Within r²SCAN, rhombohedral Al₄C₃ (-3% [11̄00] uniaxial strain) is found to have an energy relative to the unstrained cell of 10.22 meV/atom and a uniaxial stress, positive in tension of -9.592 GPa.
cubic Cs₂SiH₆ in No. 225 (+1% [001] uniaxial strain) was studied in MS2, where its energy relative to the unstrained cell equals -0.028 meV/atom and its uniaxial stress, positive in tension equals 0.208 GPa.
monoclinic ScInAl₂N₄ in No. 10 (+1% isotropic strain within the (001) plane) was studied in r²SCAN, where its energy relative to the unstrained cell equals 3.252 meV/atom and its mean in-plane stress, positive in tension equals 5.359 GPa.
monoclinic ordered Sn₀.₁₂₅Ge₀.₁₂₅Si₀.₇₅ in No. 6 (under +2.25% shear between [100] and [001]) was studied in vdW-DF2, where its energy relative to the unstrained cell equals 1.514 meV/atom and its shear stress equals 0.908 GPa.
trigonal RbGeSbBr₆ in No. 149 (-1% [0001] uniaxial strain) was studied in GGA-PBEsol, where its energy relative to the unstrained cell equals 0.058 meV/atom and its uniaxial stress, positive in tension equals -0.051 GPa.
orthorhombic Sr₃SiO in No. 74 (+1% (100) biaxial strain, out-of-plane dimension fixed) was studied in r²SCAN, where its energy relative to the unstrained cell equals 1.885 meV/atom and its mean in-plane stress, positive in tension equals 1.238 GPa.
Within PET-OMat-S (machine-learned potential), hexagonal Y₂CN₂O₂ in No. 194 (+2.25% [0001] uniaxial strain) is found to have an energy relative to the unstrained cell of 3.890 meV/atom and a uniaxial stress, positive in tension of 3.916 GPa.
LuMoO4Br in P-1 (-1.6% uniaxial strain along [001]) was studied in GGA-PBEsol, where its energy relative to the unstrained cell equals 1.308 meV/atom and its uniaxial stress, positive in tension equals -1.539 GPa.
Within PET-OMat-S (machine-learned potential), orthorhombic Ta₆NiPt₃ in No. 38 (-1.5% isotropic strain within the (100) plane) is found to have an energy relative to the unstrained cell of 9.570 meV/atom and a mean in-plane stress, positive in tension of -6.254 GPa.
Within MACE-MPA-0 (machine-learned potential), alpha-V₂O₅ in No. 59 (+1.5% [010] uniaxial strain) (remark: doubtful: it relaxed to a cell whose proportions differ from the given one's by over 8%) is found to have an energy relative to the unstrained cell of 0.923 meV/atom and a uniaxial stress, positive in tension of 1.394 GPa.
orthorhombic YInO₃ (under +2.25% shear between [001] and [010]) was studied in r²SCAN, where its energy relative to the unstrained cell equals 1.049 meV/atom and its shear stress equals 1.160 GPa.
monoclinic In₅GaAs₂Sb₄ in No. 8 (+0.5% isotropic strain within the (010) plane) was studied in GGA-PBEsol, where its energy relative to the unstrained cell equals 0.424 meV/atom and its mean in-plane stress, positive in tension equals 0.458 GPa.